DFT results

r2SCAN+U run on NaNiRhCl₆ [P3̄1c] finished: magnetic polarization J = 0.12 T